Calculated properties

crystal	symmetry	system	method	remark	result	measured
FePd2Ag	R3m, no. 160	-	r²SCAN with spin–orbit coupling	-	magnetization due to electron spin 0.75 T	-
Ca4MgIn3	R-3m, no. 166	substitutional gallium impurity at the indium site (Ga_{In}) (14-fold site), 1 in 12	r²SCAN+D3(BJ)	-	DOS near EF (about ±0.4 eV) 0.447 states/eV per atom	-
tin gallium magnesium oxide glass (Sn0.71Ga0.16Mg0.13O1.79)	-	-	r²SCAN+rVV10	a learned potential made the glass; this method failed its lab check; its conductivities tend to be low	thermal conductivity at 300 K from Allen-Feldman theory 0.838 W m⁻¹ K⁻¹; Dth at 300 K 0.336 mm²/s	-
CaMgNi	P-62m, no. 189	-	r2SCAN meta-GGA	-	real permittivity ε′ at 633 nm -11; absorptive part ε2 of the complex permittivity for 633 nm light 18	-
chalcopyrite CdSnAs2	I-42d	+1.6% biaxial strain in the (110) plane	HSE06 hybrid DFT	-	theoretical minimum direct band gap 0.177 eV; strain energy 4.678 meV/atom; mean in-plane stress σ∥ (positive = tensile) 1.751 GPa	unstrained CdSnAs2 (chalcopyrite, I-42d): band gap = 0.26 eV (298 K)
Cu2Au3Ga2	C2/m, no. 12	-	r2SCAN meta-GGA	-	Cu-site Vzz -2.03 ×10²¹ V/m²; EFG asymmetry parameter η at the Cu site 0.12; magnitude of the Cu quadrupole coupling constant 10.8 MHz; highest NQR transition frequency for Cu 5.42 MHz; Ga-site Vzz -7.44 ×10²¹ V/m²; EFG asymmetry parameter η at the Ga site 0.05	-
Hf2Si0.75Ga0.25	I4/mcm, no. 140	random alloy	r2SCAN meta-GGA	-	E_mix -1.8 meV/atom; interaction parameter of mixing Ω_mix -0.028 eV per shared site; theoretical density 11.65 g/cm³; excess volume relative to Vegard's law 0.0 %	-
In3Al2GaSb6	P31m, no. 157	-0.75% biaxial strain in the (0001) plane	r2SCAN meta-GGA	-	lattice strain Δd/d0 of the (0001) planes 0.345 %	-